Computed values

non-crystalline SnO2-ZnO (32 mol% ZnO, balance SnO2) was studied in r2SCAN+rVV10 (remark: a learned potential made the glass), where its harmonic heat capacity (100 K) equals 0.172 J/(g K), its harmonic heat capacity (150 K) equals 0.254 J/(g K), its harmonic heat capacity (200 K) equals 0.317 J/(g K), its harmonic heat capacity (250 K) equals 0.364 J/(g K), its harmonic heat capacity (300 K) equals 0.398 J/(g K) and its harmonic heat capacity (400 K) equals 0.442 J/(g K). Within DFT (r2SCAN), Y4(Te4O10)(SO4)4 in #2 is found to have a bulk modulus of 25 GPa. Within DFT (r2SCAN), Sm3SbO3 in #12 is found to have a rms displacement along one axis at 0 K (Sm) of 0.033 Å, a rms displacement along one axis at 0 K (Sb) of 0.038 Å and a rms displacement along one axis at 0 K (O) of 0.058 Å. Within DFT (r2SCAN), YbCr2Al20 in #227 is found to have a field gradient Vzz (Yb) of 0.00 ×10²¹ V/m², a field gradient Vzz (Cr) of -2.03 ×10²¹ V/m², a field gradient's asymmetry (Cr) of 0.00, a quadrupole coupling size (Cr) of 7.35 MHz and a highest NQR line (Cr) of 3.67 MHz. Y8IrGa2 in #12 was studied in DFT (r2SCAN), where its permittivity at 633 nm (ε1) equals -1.4 and its permittivity at 633 nm (ε2) equals 19. The (110) face of half-Heusler YPdSb in #216 (YPdSb-terminated, with YPdSb beneath, from the bulk band edges) was studied in DFT (r2SCAN), where its surface ionization energy equals 3.63 eV. PtSeTe/Mo0.25W0.75Se2 bilayer was studied in r2SCAN+rVV10 with HSE06 band edges (remark: this method failed a lab check: barrier for holes), where its hole barrier from the lower sheet into the upper equals -0.457 eV. Within r2SCAN+U+rVV10, CsNaMnCl6 in #149 is found to have an energy above hull of 85 meV/atom and a density of 2.47 g/cm³. NaMgCo2F8 in Cmmm was studied in r2SCAN+U, where its mean Bader basin volume (Na) equals 7.3 Å³, its mean Bader basin volume (Mg) equals 4.5 Å³, its mean Bader basin volume (Co) equals 8.4 Å³ and its mean Bader basin volume (F) equals 13.9 Å³. Within r2SCAN with HSE06 band edges, Zn_Ga in MgGa2SiAs4 in #121 (in the growth regime where the defect forms most readily) is found to have a formation energy with Fermi level at valence band top (charge 0) of 0.98 eV and a formation energy with Fermi level at valence band top (charge -1) of 1.01 eV. Within r2SCAN+rVV10, InGaGeF6 in #156 is found to have a mean Bader charge (In) of 0.96 e, a mean Bader charge (Ga) of 2.19 e, a mean Bader charge (Ge) of 1.53 e and a mean Bader charge (F) of -0.78 e. CdPb4S5 in #71 was studied in DFT (LDA), where its formation energy equals -0.60 eV/atom. Within r2SCAN+rVV10, Tl3ErBi2S6 in #12 (remark: 4f levels left out) is found to have an energy above hull of 0.0 meV/atom, a density of 7.33 g/cm³ and a formation energy with spin-orbit coupling of -0.836 eV/atom. Li2Ca(CO3)2 in R-3 was studied in r2SCAN+rVV10, where its formation energy equals -2.21 eV/atom. CsKMg2BiSb in #39 was studied in hybrid DFT (HSE06), where its formation energy equals -0.62 eV/atom. Within r2SCAN with HSE06 band edges, Sn_Bi in Aurivillius-phase Bi2W2O9 in #60 is found to have a transition level above valence band (+1/-1) of 2.34 eV and a transition level below conduction band (+1/-1) of 1.22 eV. Within DFT (r2SCAN), NbIr2Cu in #139 is found to have a nearest neighbours (Ir–Cu) of 2.70 Å and a nearest neighbours (Nb–Ir) of 2.70 Å. Pd3Ge in #225 was studied in PBEsol+DMFT, where its largest lasting moment of a d shell in the paramagnet equals 0.017 μB, its largest instantaneous moment of a d shell equals 0.725 μB and its mass enhancement of the quasiparticles equals 1.038. SrFe2Si2 in #70 was studied in DFT (r2SCAN), where its field gradient Vzz (Si) equals 5.66 ×10²¹ V/m² and its field gradient's asymmetry (Si) equals 0.58. Within r2SCAN+U, CrSnF4 in #15 is found to have a nearest neighbours (Cr–F) of 2.00 Å and a nearest neighbours (Sn–F) of 2.43 Å. Electrons in MgBe2As2 in P-3m1 was studied in HSE06 with spin–orbit coupling, where its Seebeck coefficient at 900 K (doping 1e+18 per cm³) equals -506 μV/K, its Seebeck coefficient at 900 K (doping 1e+19 per cm³) equals -344 μV/K and its Seebeck coefficient at 900 K (doping 1e+20 per cm³) equals -162 μV/K. Within DFT (PBEsol), RaPtBr6 in #166 is found to have a bulk modulus of 20 GPa. Ta4Cr3 in #191 (+1.2% axial strain in the [0001] direction) was studied in DFT (r2SCAN), where its lowest optical phonon at the zone centre (negative if imaginary) equals 109.4 cm⁻¹. Na2NpGeO6 in #84 was studied in DFT (r2SCAN), where its electron effective mass equals 6.40 m_e.